DFT results

With PBEsol+DMFT, we obtain for V3CoN2 (P6_3/mmc, no. 194) (lattice parameters set to V3ZnN2 values) an electronic heat capacity coefficient γ of 26.064 mJ/(mol K²).
With PBEsol+DMFT, we obtain for LuCuO3 (Pm-3m, no. 221) an electronic heat capacity coefficient γ of 3.145 mJ/(mol K²).
With PBEsol+DMFT, we obtain for Nb4AuC2S (P-6m2, no. 187) an electronic heat capacity coefficient γ of 8.576 mJ/(mol K²).
With PBEsol+DMFT, we obtain for W5MoN6 (P3m1, no. 156) ((0001) plane strained biaxially by +1%) an electronic heat capacity coefficient γ of 20.57 mJ/(mol K²).
With PBEsol+DMFT, we obtain for Ni2In3 (P-3m1, no. 164) an electronic heat capacity coefficient γ of 4.585 mJ/(mol K²).
Calculations on NbTaGa (P6_3/mmc, no. 194) with PBEsol+DMFT yield an electronic heat capacity coefficient γ of 6.516 mJ/(mol K²).
Calculations on Z phase (TaCrN) ((001) plane strained biaxially by +1.5%) with PBEsol+DMFT yield an electronic heat capacity coefficient γ of 2.988 mJ/(mol K²).
With PBEsol+DMFT, we obtain for Mo3VSe3Te5 (P3m1, no. 156) an electronic heat capacity coefficient γ of 22.10 mJ/(mol K²).
With PBEsol+DMFT, we obtain for ordered Mo0.5W0.5Ge2 (Cmmm, no. 65) (1/1 SL) an electronic heat capacity coefficient γ of 1.590 mJ/(mol K²).
Calculations on Sr3Cr2O8 (C2) with PBEsol+DMFT yield an electronic heat capacity coefficient γ of 75.82 mJ/(mol K²).
Calculations on WRuSi2 (P-6m2, no. 187) with PBEsol+DMFT yield an electronic heat capacity coefficient γ of 5.000 mJ/(mol K²).
Calculations on AgCu2Cl4 (P-42m, no. 111) (external pressure of 2 GPa) with PBEsol+DMFT yield an electronic heat capacity coefficient γ of 30.653 mJ/(mol K²).